[r2SCAN+rVV10] MoS₂ monolayer supported on Fe (110): unrelaxed work of separation = 1.62 J/m², spacing = 2.13 Å, work function of the contact = 4.97 eV, change of vacuum level on adding the sheet = -0.0591 eV
[r2SCAN+rVV10] ZrS₃ monolayer supported on Bi (01-12): unrelaxed work of separation = 0.338 J/m², work function of the contact = 4.184 eV
[r2SCAN+rVV10] SnSe₂ monolayer supported on TiSe₂: unrelaxed work of separation = 0.241 J/m², spacing = 3.43 Å, work function of the contact = 5.518 eV, change of vacuum level on adding the sheet = -0.102 eV
[r2SCAN+rVV10] WSSe monolayer (Se side down) supported on Rh (110): unrelaxed work of separation = 1.31 J/m², spacing = 2.32 Å, work function of the contact = 4.58 eV, change of vacuum level on adding the sheet = 0.461 eV
[r2SCAN+rVV10] WSi₂N₄ monolayer supported on CoSi₂ (110): unrelaxed work of separation = 0.343 J/m², spacing = 3.472 Å, work function of the contact = 5.056 eV, change of vacuum level on adding the sheet = -0.424 eV
[r2SCAN+rVV10] Bi₂Se₃ monolayer supported on TiN (100): unrelaxed work of separation = 0.782 J/m², spacing = 2.91 Å, work function of the contact = 2.83 eV, change of vacuum level on adding the sheet = 1.57 eV
[r2SCAN+rVV10] Sb₂Te₃ monolayer supported on RuO₂ (110) (remark: the sheet didn't stay whole): unrelaxed work of separation = 0.586 J/m², spacing = 2.02 Å, work function of the contact = 5.49 eV, change of vacuum level on adding the sheet = -0.713 eV
[r2SCAN+rVV10] phosphorene monolayer supported on Sn (100): unrelaxed work of separation = 0.473 J/m², spacing = 3.25 Å, work function of the contact = 4.19 eV, change of vacuum level on adding the sheet = 0.335 eV
[r2SCAN+rVV10] SnS monolayer supported on Mg (0001): unrelaxed work of separation = 0.539 J/m², spacing = 2.904 Å, work function of the contact = 3.879 eV, change of vacuum level on adding the sheet = -0.017 eV
[r2SCAN+rVV10] SnS monolayer supported on Tl (0001): unrelaxed work of separation = 0.501 J/m², spacing = 3.115 Å, work function of the contact = 3.611 eV, change of vacuum level on adding the sheet = 0.126 eV
[r2SCAN+rVV10] monolayer phosphorene on As(01-12): unrelaxed work of separation = 0.390 J/m², spacing = 3.34 Å, work function of the contact = 4.59 eV, change of vacuum level on adding the sheet = -0.0151 eV
[r2SCAN+rVV10] SnS monolayer supported on Td-MoTe₂: unrelaxed work of separation = 0.321 J/m², spacing = 3.227 Å, work function of the contact = 4.642 eV, change of vacuum level on adding the sheet = -0.015 eV
[r2SCAN+rVV10] PbI₂ monolayer supported on TiSe₂: unrelaxed work of separation = 0.195 J/m², spacing = 3.54 Å, work function of the contact = 5.51 eV, change of vacuum level on adding the sheet = -0.139 eV
[r2SCAN+rVV10] monolayer ZrNCl on Os(10-10): unrelaxed work of separation = 0.552 J/m², spacing = 2.69 Å, work function of the contact = 5.10 eV, change of vacuum level on adding the sheet = -0.417 eV
[r2SCAN+rVV10] MoS₂ monolayer supported on NiSi₂ (111): unrelaxed work of separation = 0.373 J/m², spacing = 3.05 Å, work function of the contact = 4.67 eV, change of vacuum level on adding the sheet = 0.0931 eV
[r2SCAN+rVV10] HfSe₂ monolayer supported on 1T-TaSe₂: unrelaxed work of separation = 0.260 J/m², spacing = 3.391 Å, work function of the contact = 4.848 eV
[r2SCAN+rVV10] SnO monolayer supported on NiTe₂: unrelaxed work of separation = 0.271 J/m², spacing = 3.379 Å, work function of the contact = 4.650 eV, change of vacuum level on adding the sheet = -0.419 eV
[r2SCAN+rVV10] SnSe monolayer supported on Ru (10-10) (remark: the sheet didn't stay whole): unrelaxed work of separation = 2.793 J/m², spacing = 1.658 Å, work function of the contact = 4.872 eV, change of vacuum level on adding the sheet = -0.978 eV
[r2SCAN+rVV10] MoSi₂N₄ monolayer supported on NiSi₂ (110): unrelaxed work of separation = 0.339 J/m², spacing = 3.47 Å, work function of the contact = 4.80 eV, change of vacuum level on adding the sheet = -0.377 eV
[r2SCAN+rVV10] WSi₂N₄ monolayer supported on TiN (100): unrelaxed work of separation = 0.466 J/m², spacing = 3.11 Å, work function of the contact = 2.81 eV, change of vacuum level on adding the sheet = 0.0931 eV
[r2SCAN+rVV10] GaSe monolayer supported on Rh (100): unrelaxed work of separation = 1.312 J/m², spacing = 2.251 Å, work function of the contact = 5.190 eV, change of vacuum level on adding the sheet = -0.772 eV
[r2SCAN+rVV10] GaS monolayer supported on VTe₂: unrelaxed work of separation = 0.276 J/m², spacing = 3.418 Å, work function of the contact = 4.819 eV, change of vacuum level on adding the sheet = -0.069 eV